DFT results

| crystal | space group | functional | result |
|---|---|---|---|
| GaZr$_3$ | Pm-3m | PBEsol | cell volume (4 atoms) 79.20 Å³ |
| FeVO3 | R-3 | r²SCAN | volume of the unit cell (hexagonal axes, 30 atoms) 298.8 Å³; volume per atom 9.960 Å³ |
| Ni9Bi | P-3 | r²SCAN | volume of the conventional unit cell 260.2 Å³; number of formula units Z 2 |
| Ga4Fe4C | I4/mmm | PBEsol | volume of the conventional unit cell (18 atoms) 212.2 Å³ |
| BaNiCo₃O₈ | R-3m | r²SCAN | unit cell volume (hexagonal axes) 505.4 Å³; number of atoms in the cell 39 |
| SrCrFeP2 | I-4m2 | r²SCAN | conventional cell volume 174.7 Å³; number of atoms in the cell 10 |
| SiC (silicon carbide) | Pmma | r²SCAN | cell volume 85.15 Å³; number of atoms in the cell 8 |
| IrFe$_3$Y$_2$ | R-3m | PBE | unit cell volume (hexagonal axes) 302.4 Å³; number of formula units Z 3; volume per atom 16.80 Å³ |
| VTa$_2$C$_3$ | Immm | PBE | cell volume V 127.2 Å³; number of atoms in the cell 12 |
| Pb$_2$RuHf$_6$ | P-62m | r²SCAN | cell volume (9 atoms) 195.0 Å³ |
| Cs2ZnTiTe4 | I-42m | PET-OMat-S (machine-learned potential) | unit cell volume (Z = 2) 622.3 Å³ |
| tetragonal Ruddlesden-Popper Hf$_2$Sr$_3$O$_7$ | - | PBEsol | unit cell volume (24 atoms) 346.9 Å³; volume per atom 14.46 Å³ |
| Zn$_3$PdCu$_2$ | P4/mmm | optPBE-vdW | volume of the conventional unit cell (Z = 1) 82.60 Å³ |
| V$_3$Li$_2$O$_5$ | P4$_2$/m | HSE06 | unit cell volume 178.4 Å³; number of formula units Z 2 |
| Cu$_3$V$_5$Nb$_2$ | P3m1 | r²SCAN | volume of the unit cell (Z = 8) 1125 Å³; volume per atom 14.06 Å³ |
| Al$_2$Ni$_3$La | P4/nmm | r²SCAN | conventional cell volume (12 atoms) 205.4 Å³ |
| Na₂YScSe₄ | P2/m | MACE-MPA-0 (machine-learned potential) | unit-cell volume (8 atoms) 199.2 Å³ |
| GeTi3C3Sn | Amm2 | r²SCAN | unit-cell volume 258.6 Å³; number of formula units Z 2 |
| Al$_5$Rh | P-3m1 | PBEsol | unit-cell volume (6 atoms) 92.88 Å³ |
| As$_3$P | R-3m | PET-OMAD-S (machine-learned potential) | unit cell volume (hexagonal axes, 24 atoms) 471.6 Å³ |
| NbSSe | P-3m1 | GFN1-xTB (tight binding) | unit-cell volume 99.47 Å³; number of formula units Z 2 |
| ordered Pd$_2$Ge$_{0.5}$Si$_{0.5}$ | P4mm | PET-OMat-S (machine-learned potential) | unit cell volume 92.32 Å³; number of atoms in the cell 6 |
| C2H8AtN | C2/m | r²SCAN+D3(BJ) | unit-cell volume (48 atoms) 562.6 Å³ |
| Sr$_2$As | R-3m | r²SCAN | unit cell volume (hexagonal axes) 405.9 Å³; number of atoms in the cell 9 |
| Lu$_3$Y$_2$LaO$_9$ | Cm | MACE-MPA-0 (machine-learned potential) | volume of the unit cell (Z = 2) 418.0 Å³ |
| C4H10N2O4 | P212121 | rVV10 | cell volume (80 atoms) 631.9 Å³; volume per atom 7.898 Å³ |
| NiVGe | Pnma | r²SCAN | unit-cell volume (12 atoms) 158.0 Å³; volume per atom 13.17 Å³ |
| palmierite-type Nb$_2$Ba$_3$O$_8$ | - | r²SCAN | cell volume (hexagonal axes) 680.2 Å³; number of formula units Z 3; volume per atom 17.44 Å³ |
| CrBiSe$_3$ | Pnma | r²SCAN+rVV10 | unit cell volume (Z = 4) 476.6 Å³; volume per atom 23.83 Å³ |
| Ru$_2$TiTa | P4/mmm | r²SCAN+rVV10 | unit cell volume 59.93 Å³; number of formula units Z 1 |
| SnInHgAu$_2$ | P-6m2 | PBE | conventional cell volume (Z = 2) 246.2 Å³; volume per atom 24.62 Å³ |
| SnHfLaNaO$_6$ | R3 | PBEsol | unit-cell volume (hexagonal axes) 390.2 Å³; number of formula units Z 3 |